DFT results

Q: What does r2SCAN give for trigonal BaRhSeO<sub>6</sub> (P312, No. 149)?
A: The net magnetization is 0.11 μB/atom.

Q: What does v2-sregTM give for hexagonal VInO<sub>3</sub> (P6<sub>3</sub>/mmc, No. 194)?
A: The net magnetization is 0.40 μB/atom.

Task: estimate the BEEF-vdW result for monoclinic FeCoPd<sub>4</sub>Ni<sub>10</sub> (C2/m, No. 12) (uniaxial strain ε = -0.5% along [010]).
Answer: net magnetization 0.73 μB/atom

Q: What does r2SCAN give for rhombohedral Rh<sub>3</sub>IrP<sub>4</sub>Te<sub>4</sub> (R3, No. 146)?
A: The net magnetization is 0.00 μB/atom.

Q: What does r2SCAN give for HfTi2Ta (P4/mmm)?
A: The net magnetization is 0.00 μB/atom.

Q: What does r2SCAN give for tetragonal TiMnGa<sub>2</sub> (I4/mmm, No. 139)?
A: The net magnetization is 0.00 μB/atom.

Q: What does r2SCAN give for Ba5(BO3)3F (Pnma)?
A: The net magnetization is 0.00 μB/atom.

Q: What does r2SCAN give for trigonal Pu<sub>2</sub>O<sub>2</sub>S (P-3m1, No. 164)?
A: The net magnetization is 0.00 μB/atom.

Task: estimate the r2SCAN result for Ca2NiRhGe2 (P-4m2).
Answer: net magnetization 0.15 μB/atom

Q: What does r2SCAN+rVV10 give for hexagonal Rh<sub>3</sub>GeBi (P-6m2, No. 187)?
A: The net magnetization is 0.00 μB/atom.

Q: What does r2SCAN give for tetragonal Hf<sub>4</sub>TiZn (P4/mmm, No. 123)?
A: The net magnetization is 0.00 μB/atom.

Q: What does r2SCAN give for monoclinic YScFe<sub>2</sub>Ge<sub>2</sub>C (Cm, No. 8)?
A: The net magnetization is 0.00 μB/atom.

Task: estimate the PBEsol result for Nb2O3F3 (I213).
Answer: net magnetization 0.00 μB/atom

Task: estimate the r2SCAN+U result for trigonal NiSbAsO<sub>6</sub> (P-31c, No. 163).
Answer: net magnetization 0.00 μB/atom

Q: What does HSE06 give for rhombohedral Ba<sub>4</sub>PtO<sub>6</sub> (R-3c, No. 167)?
A: The net magnetization is 0.00 μB/atom.

Task: estimate the HSE06 result for monoclinic BaRu<sub>2</sub>O<sub>8</sub>(110) surface (C2/m, No. 12) (9.4 Å thick).
Answer: net magnetization 0.18 μB/atom

Q: What does r2SCAN+U give for NaCrGe<sub>2</sub>O<sub>6</sub> pyroxene?
A: The net magnetization is 0.30 μB/atom.

Task: estimate the r2SCANh result for dwornikite (NiSO<sub>4</sub>·H<sub>2</sub>O) (remark: in its own antiferromagnetic order).
Answer: net magnetization 0.00 μB/atom

Task: estimate the r2SCAN+rVV10 result for orthorhombic Li<sub>2</sub>Ga<sub>2</sub>SiS<sub>6</sub> (Fdd2, No. 43).
Answer: net magnetization 0.00 μB/atom

Q: What does r2SCAN give for cubic Ru<sub>3</sub>Pd (Pm-3m, No. 221)?
A: The net magnetization is 0.00 μB/atom.

Q: What does r2SCAN+U give for triclinic MgTi<sub>2</sub>O<sub>4</sub> (P1, No. 1)?
A: The net magnetization is 0.29 μB/atom.

Q: What does r2SCAN+D4 give for orthorhombic AlTe<sub>3</sub> (Ibam, No. 72)?
A: The net magnetization is 0.00 μB/atom.

Q: What does r2SCAN give for KMn2Fe8GaAs4 (P4/m)?
A: The net magnetization is 1.77 μB/atom.

Q: What does r2SCAN give for triclinic Sc<sub>4</sub>MgSi<sub>2</sub> (P-1, No. 2) (remark: the magnetic order is undecided)?
A: The net magnetization is 0.00 μB/atom.